Calculated properties

monoclinic Ag-Cu-In compound AgCu2In5 (space group Cm, monoclinic) by PET-OMat-S (machine-learned potential) → mean atomic volume 22 Å³ per atom
BaPt2Al (space group Pmmn) by r²SCAN (remark: metallic, and in good metals electrons carry most of the heat) → bulk/shear modulus ratio 2.71, longitudinal sound velocity 3.23 km s⁻¹, transverse wave speed c_T 1.61 km s⁻¹, mean sound speed 1.80 km s⁻¹, Θ_D 187 K, κ_L,min 0.43 W/m-K
monoclinic Si2AsNO (space group P21, monoclinic) by HSE06+BSE → binding energy E_b of the lowest-energy direct exciton 0.505 eV, 589 nm reflectivity 19.92 %, 589 nm refractive index 2.612
NaBa3Co4N4 (space group Pma2) by r²SCAN → calculated minimum direct band gap 0.22 eV, calculated band gap in the presence of spin-orbit coupling 0.18 eV
tetragonal Y3Sb2As (space group I4/mmm, tetragonal) by r2SCAN+rVV10 → shear modulus μ 45.2 GPa, Young's modulus 111 GPa, Poisson coefficient 0.23, volumetric mass density 5.81 g/cc, bulk modulus (K) 69.8 GPa, A^U 0.91
SrMn2Sb2 (space group P-3m1), at 300 K by r2SCAN+rVV10 → a-axis phonon thermal conductivity κ_ph 6.8 W/m-K, κ_lat (b axis) 6.8 W/m-K, κ_L along c 6.1 W/m-K
monoclinic K2Hg3F8 (potassium mercury fluoride) (space group C2/m, monoclinic) by r²SCAN → electron band mass 0.71 m₀
spinel mercury thiochromite by SCAN → net magnetic moment μ 0.9 μB/atom; vs experiment: saturation moment per atom 0.757 μB (spinel, 4 K)